Calculations on Y6Pt2Zn (Immm) with r²SCAN yield a hyperbolic bandwidth of 0.00 eV and a mean interband ε″ (800–2500 nm) of 39. With r²SCAN, we obtain for Ir4NiY2Ge3 (P-4m2, tetragonal) a Ni atomic magnetic moment μ(Ni) of 0.35 μB. With r²SCAN, we obtain for GaRhMg3 (Pmmn, orthorhombic) an unscreened plasma energy of the conduction electrons of 5.59 eV, a minimum unscreened plasma energy over polarizations of 5.17 eV, a lowest-energy plasmon of 12.88 eV, a localised surface plasmon Q factor (−ε_1/ε_2) for 633 nm light of 0.31, a percentage of solar radiation absorbed by an opaque slab of 35 % and a visible light transmittance of a 10 nm film of 25 %. Calculations on TbBa2O3Cl (P4/nmm, tetragonal) with r²SCAN (remark: 4f levels left out) yield an energy above the convex hull of 0.0 meV per atom and a crystallographic density D_x of 5.93 g cm⁻³.